Calculated properties

r2SCAN meta-GGA run on intermetallic YRu2Zn3 (P6/mmm) finished: formation enthalpy = -0.23 eV atom⁻¹
r2SCAN meta-GGA run on manganese disilicide (P4/mmm) finished: V/N = 12.8 A^3/atom
RPBE run on intermetallic CoNiSn3 (Pnnm), (100)-oriented surface finished: DFT-RPBE adsorption energy E_ads of H = -0.09 eV
HSE06 hybrid DFT run on bixbyite In2O3 (Ia-3), Sn on In's site next to Ti on In's site (remark: shallow levels aren't counted) finished: stable charge state for all Fermi levels in the gap = 2 e
DFT (PBEsol) run on C1 Ge4 (C2/m), (110)-oriented surface, slab thickness = 10.8 Å finished: average nearest-neighbour interatomic distance = 2.073 Å, separation of the film's two opposite outermost atomic planes = 9.966 Å, shortest interatomic distance d_min = 1.892 Å
r2SCAN+rVV10 with HSE06 band edges run on Cc Ga2Se3(010) on F-43m YNiSb(110) finished: valence band offset E_v(Ga2Se3) − E_v(YNiSb) = -1.10 eV, conduction band offset E_c(Ga2Se3) − E_c(YNiSb) = 0.552 eV
r2SCAN meta-GGA run on Cu2 S2 Si1 Te2 Zn1 (Fmm2), temp. 600 K finished: κ_lat (a axis) = 2.2 W/(m K), lattice thermal conductivity along the b axis = 2.4 W/(m K), lattice thermal conductivity along the c axis = 1.9 W/(m K)
r2SCAN meta-GGA run on In1 La1 O6 Te1 (P-31c), (10-12)-oriented surface, O-terminated, with 2 O beneath finished: theoretical surface band gap = 2.65 eV
r2SCAN+rVV10 run on C12H9Ag3As2N2O12 (P-1) finished: shear modulus μ = 7.6 GPa, elastic modulus = 20.9 GPa, negative ratio of transverse to axial strain = 0.37, density = 3.16 g/cm³, incompressibility K = 25.3 GPa, universal anisotropy index A^U = 4.1
MGGAC run on intermetallic FePdCu2 (P4mm), +1% [100] uniaxial strain finished: net spin moment = 0.84 Bohr magnetons per atom
rigid-ion Morse (force field) run on BaAl4O7 (C2/c), +2.4% uniaxial strain along [001] finished: energy difference ΔE with respect to the unstrained lattice = 2.746 meV atom⁻¹, uniaxial normal stress (compression negative) = 2.881 GPa
PET-OMAD-S (machine-learned potential) run on intermetallic Ag7Cu (C2/m) finished: Voigt–Reuss–Hill shear modulus = 37.30 GPa, E_VRH = 101.3 GPa, E − E(P4/mmm) = 9.53 meV atom⁻¹, ν (Hill average) = 0.358, v_L (polycrystal) = 3.980 km/s, transverse sound velocity v_t of the polycrystalline aggregate = 1.874 km/s
M05-2X run on brookite (titania), -1.6% [001] uniaxial strain finished: theoretical band gap = 7.36 eV; vs experiment: unstrained TiO2 (brookite, Pbca): band gap 3.2 eV
r2SCAN meta-GGA run on YbNi5 (P6/mmm), (10-11) surface, ending in half a plane of Ni over Ni and YbNi2 finished: work function Φ = 4.19 eV
r2SCAN with HSE06 band edges run on calcium tin oxide (Pnma), lithium substitutional on calcium finished: 0–0 transition energy for electron capture starting from charge state 0 = 2.99 eV, relaxation energy E_rel (electron capture, initial charge 0) = 1.11 eV, avg. phonon energy (e⁻ capture at q = 0) = 50 meV, Huang–Rhys factor (lower bound) for electron capture in the 0 charge state = 22.2, classical barrier for nonradiative electron capture in the 0 charge state = 0.80 eV, vertical emission energy for radiative electron capture by the 0 state = 1.88 eV
r2SCAN meta-GGA run on FrLi2AgS2 (francium lithium silver sulfide) (C2/m) finished: strong-absorption onset (α = 10 μm⁻¹) = 3.594 eV, reflectivity R(λ = 589 nm) = 11.29 %, refractive index at 589 nm = 2.012, 589 nm extinction coefficient = 0.000, refractive index at 193 nm = 1.311, 193 nm extinction coefficient = 0.736
r2SCAN with HSE06 band edges run on ordered BeSe0.5S0.5 (I-42d), interstitial selenium finished: charge-state transition level (1+/2+) referenced to the VBM = 0.65 eV, charge-state transition level (1+/2+) under the CBM = 3.04 eV, charge-state transition level (0/1+) referenced to the VBM = 0.83 eV, charge-state transition level (0/1+) under the CBM = 2.86 eV
HSE06 hybrid DFT run on TiPdS2 (titanium palladium sulfide) (P-6m2) finished: theoretical band gap = 0.00 eV
r2SCAN+rVV10 run on C10H10Br6N2O2U (P-1) finished: elastic modulus c24 = -5.8 GPa, elastic modulus c25 = 1.8 GPa, elastic modulus c26 = -3.0 GPa, elastic modulus c34 = -2.7 GPa, elastic modulus c35 = -0.6 GPa, elastic modulus c36 = -2.3 GPa
r2SCAN meta-GGA run on PaOCl2 (Pbam) finished: formation enthalpy = -2.86 eV atom⁻¹
r2SCAN+rVV10 run on NdAlO3(01-12)/AlGa3N4(010) [wurtzite (11-20)] interface finished: minimum distance across the interface d_min = 1.77 Å
r2SCAN meta-GGA run on intermetallic V12MnGa3 (Pmmm) finished: electric field gradient V_zz at Mn = 0.55 ×10²¹ V/m², asymmetry parameter of the electric field gradient at Mn = 0.64, absolute value of the nuclear quadrupole coupling constant of manganese = 4.36 MHz, highest Mn NQR frequency = 1.22 MHz
HSE03 run on Sc2Ni2Ge (scandium nickel germanide) (Immm), (010) plane strained biaxially by +3% finished: minimum optical phonon frequency ω_min at the Γ point (imaginary modes negative) = 118.4 cm-1
r2SCAN+rVV10 run on calcium antimonide (P-3m1) finished: lattice vibrational free energy at 50 K = 23 meV atom⁻¹, lattice vibrational free energy at 100 K = 18 meV atom⁻¹, lattice vibrational free energy at 200 K = -7 meV atom⁻¹, lattice vibrational free energy at 298 K = -43 meV atom⁻¹, lattice vibrational free energy at 600 K = -197 meV atom⁻¹, lattice vibrational free energy at 1000 K = -461 meV atom⁻¹
HSE06 + SOC run on hydrohalite (NaCl·2H2O), holes in the valence band (remark: The holes are so heavy that they may hop rather than move in bands, which the calculation assumes) finished: maximum power factor per unit relaxation time (PF/τ) at 300 K = 3.9 ×10¹⁰ W/(m K² s), maximum power factor per unit relaxation time (PF/τ) at 600 K = 4.0 ×10¹⁰ W/(m K² s), maximum power factor per unit relaxation time (PF/τ) at 900 K = 4.2 ×10¹⁰ W/(m K² s)
r2SCAN+rVV10 run on Sr2BeO3 (strontium beryllium oxide) (Cmce), (021)-oriented surface (remark: perhaps lowered by a distortion) finished: surface energy γ = 1.04 J/m2
r2SCAN shifted to the HSE06 gap run on Ca3ZnO4 (calcium zinc oxide) (Cmmm) finished: n_a(589 nm) = 1.93, index of refraction for b-polarized light (589 nm) = 1.93, n_c(589 nm) = 1.94
r2SCAN meta-GGA run on Mg4Pd2Zn3 (P-3m1) finished: lightness in the CIE L*a*b* color space = 86, colour parameter a* = -3, b* = -4, C* (CIELAB color) = 6
r2SCAN+rVV10 with HSE06 band edges run on NaF(100) on RbLuSe2(10-14) finished: valence band offset E_v(NaF) − E_v(RbLuSe2) = -5.09 eV, conduction band offset E_c(NaF) − E_c(RbLuSe2) = 1.09 eV
r2SCAN meta-GGA run on Fe2Rh5Si (Pbam), (041) surface finished: work function Φ = 4.81 eV
r2SCAN meta-GGA run on intermetallic Ba2LaAg6 (P6/mmm) finished: optical absorption per unit volume of a small spherical particle in water between 400 and 700 nm = 35 μm²/μm³, optical absorption per unit volume of a small spherical particle in water between 700 and 1350 nm = 7.1 μm²/μm³
r2SCAN meta-GGA run on intermetallic Cr2NiIr (P4/mmm) finished: density of states at the Fermi energy including spin-orbit interaction = 0.76 per eV per atom, cohesive energy with SOC = 4.62 eV atom⁻¹